r2SCAN+U run on rhombohedral Ba2PdPuO6 [R-3] finished: average Bader volume of Ba = 22.4 Å³, average Bader volume of Pd = 10.9 Å³, average Bader volume of Pu = 14.9 Å³, average Bader volume of O = 12.8 Å³